AgBaPtSr (Amm2, #38) by r2SCAN → optical reflectivity R at 450 nm 44 %, optical reflectivity R at 550 nm 39 %, optical reflectivity R at 633 nm 41 %, optical reflectivity R at 650 nm 44 %